Simulation summary

Crystal & Symmetry & Method & Remark & Result \\
\hline
Al$_{38}$VN$_{39}$ & P31m & r²SCANh & - & unit-cell volume (Z = 1) 812.0 Å³ \\
Sc5Ag4Sn & P4/mmm & r²SCAN-L & - & unit cell volume (Z = 1) 206.0 Å³ \\
ZnCoCr$_4$O$_8$ & F$\bar{4}$3m & r²SCAN+U & - & conventional cell volume 579.6 Å³; number of formula units Z 4 \\
Na$_2$CuAgCo$_4$O$_8$ & P$\bar{1}$ & PBEsol & doubtful: it relaxed to a cell whose proportions differ from the given one's by over 8% & volume of the conventional unit cell 151.9 Å³; number of atoms in the cell 16 \\
PbGeSi$_4$N$_8$ & R3m & GFN1-xTB (tight binding) & - & unit cell volume (hexagonal axes) 419.7 Å³; number of formula units Z 3 \\
Ga$_5$AlN$_6$ & R3 & GFN1-xTB (tight binding) & - & unit cell volume (hexagonal axes, 36 atoms) 462.5 Å³; volume per atom 12.85 Å³ \\
olivine-type BeAl$_2$O$_4$ & - & r2SCAN & - & conventional cell volume (28 atoms) 227.6 Å³ \\
CuPdAg$_4$ & Pmmm & HSE06 & - & volume of the conventional unit cell 97.80 Å³; number of atoms in the cell 6 \\
Sc$_2$PtIn & P4/mmm & r2SCAN & - & unit cell volume 80.72 Å³; number of atoms in the cell 4 \\
Ca$_2$Al$_3$Ga$_5$ & Pm & PBEsol & - & volume of the unit cell 197.8 Å³; number of formula units Z 1 \\
Ag$_3$ZnGa$_6$ & P$\bar{3}$m1 & r2SCAN & - & unit-cell volume (10 atoms) 169.3 Å³; volume per atom 16.93 Å³ \\
α-Co & P6$_3$/mmc & PET-OMat-S (machine-learned potential) & - & unit cell volume (2 atoms) 21.58 Å³ \\
TaNb3C4 & Pm-3m & PBEsol & - & unit-cell volume 87.92 Å³; number of formula units Z 1 \\
Ca2CuF8 & C2/m & SevenNet-0+D3(BJ) (machine-learned potential) & - & volume of the unit cell (Z = 2) 289.6 Å³ \\
IrNi7 & Fm-3m & PBEsol & - & unit cell volume (Z = 4) 349.9 Å³ \\
Zr2Pd2Sn & P4/mbm & r2SCAN & - & cell volume V (10 atoms) 193.4 Å³ \\
B$_2$NP & P3m1 & PBEsol & - & cell volume (4 atoms) 34.76 Å³ \\
Dy$_2$Se$_2$S & Immm & r²SCAN+rVV10 & - & unit cell volume (Z = 2) 273.0 Å³ \\
MoW$_3$S$_7$Te & P3m1 & r²SCAN+D3(BJ) & - & unit cell volume 224.9 Å³; number of atoms in the cell 12 \\
InAlNSb & P3m1 & PBEsol & - & unit cell volume 85.20 Å³; number of atoms in the cell 4 \\
In$_2$Se & P$\bar{3}$m1 & r²SCAN+rVV10 & - & volume of the unit cell 79.98 Å³; number of formula units Z 1 \\
LiNdCl4 & I41/a & r²SCAN+rVV10 & - & unit cell volume 565.2 Å³; number of formula units Z 4; volume per atom 23.55 Å³ \\
SrMg$_2$Ag & Cmcm & r2SCAN & - & unit cell volume (16 atoms) 433.1 Å³ \\
chalcopyrite LiGaTe$_2$ & I$\bar{4}$2d & r2SCAN & - & volume of the conventional unit cell (16 atoms) 480.0 Å³ \\
SrCuSF & Cmcm & r2SCAN & - & volume of the conventional unit cell 320.8 Å³; number of atoms in the cell 16; volume per atom 20.05 Å³ \\
ThPd$_2$Si$_2$ & I4/mmm & r2SCAN & - & conventional cell volume 178.5 Å³; number of atoms in the cell 10 \\
LaVBiO$_6$ & P$\bar{3}$1c & PBE+U & - & conventional cell volume (Z = 2) 265.0 Å³ \\
Pr$_{12}$AlGe$_8$Si$_3$ & Amm2 & r2SCAN & - & volume of the unit cell 1236 Å³; number of atoms in the cell 48 \\
γ-CuBr & F$\bar{4}$3m & PBEsol & - & volume of the conventional unit cell (8 atoms) 174.4 Å³ \\
Al2PAs & R3m & GFN1-xTB (tight binding) & - & cell volume V (hexagonal axes) 516.0 Å³; number of atoms in the cell 24 \\
ordered GaSb$_{0.75}$As$_{0.25}$ & I$\bar{4}$2m & r2SCAN & - & volume of the conventional unit cell 435.4 Å³; number of atoms in the cell 16 \\
TcN & P63/mmc & r²SCAN+rVV10 & - & unit cell volume 38.24 Å³; number of formula units Z 2 \\